{"formula": "HfZrTi6Si8", "sg": "Cmmm", "xc": "PBEsol", "cell volume (32 atoms) [Å³]": 477.5}
{"formula": "VSnTaS6", "sg": "P3m1", "xc": "r2SCAN+rVV10", "cell volume (9 atoms) [Å³]": 180.9}
{"formula": "NbAs2", "sg": "Pa-3", "xc": "BLYP", "cell volume [Å³]": 276.2, "number of atoms in the cell": 12}
{"formula": "Th2ReOs3", "sg": "R-3m", "xc": "r2SCAN", "cell volume (hexagonal axes) [Å³]": 346.3, "number of formula units Z": 3}